First-principles data

Task: estimate the r2SCAN meta-GGA result for TiSi2O6 [C222].
Answer: unit-cell volume 281.2 Å³ and number of formula units Z 2

Task: estimate the r2SCAN meta-GGA result for VCrNiO5 [C2/c].
Answer: conventional cell volume 370.9 Å³ and number of formula units Z 4

Q: What does r2SCAN meta-GGA give for Sn2PbMgTe4 [P2/m]?
A: The cell volume is 253.3 Å³ and the number of atoms in the cell is 8.

Q: What does DFT (PBEsol) give for Fe2CoNi2 [I4/mmm]?
A: The unit cell volume is 106.6 Å³ and the number of formula units Z is 2.

Q: What does DFT (PBEsol) give for PtCoNi4 [Pmmm]?
A: The volume of the conventional unit cell (Z = 1) is 67.67 Å³.

Q: What does DFT (PBE) give for Ru4EuB4 [P42/n]?
A: The cell volume V (Z = 2) is 226.8 Å³.

Q: What does r2SCAN meta-GGA give for LuNiC [P42/mmc]?
A: The cell volume (6 atoms) is 84.84 Å³.

Task: estimate the MACE-MPA-0 (machine-learned potential) result for W2Ta2CN3 [P3m1].
Answer: volume of the conventional unit cell (Z = 1) 83.15 Å³ and volume per atom 10.39 Å³

Task: estimate the r²SCAN+D3(BJ)-ATM+SOC result for 3R-niobium disulfide.
Answer: conventional cell volume (hexagonal axes, 9 atoms) 177.1 Å³

Q: What does AM05 give for tetragonal IrV?
A: The volume of the unit cell (Z = 1) is 26.81 Å³.

Task: estimate the r2SCAN meta-GGA result for Ca3Ga2As4 [C2/c].
Answer: volume of the conventional unit cell 873.7 Å³ and number of atoms in the cell 36

Q: What does r2SCAN meta-GGA give for Ga2In2La3 [C2/m]?
A: The unit cell volume is 404.5 Å³ and the number of atoms in the cell is 14.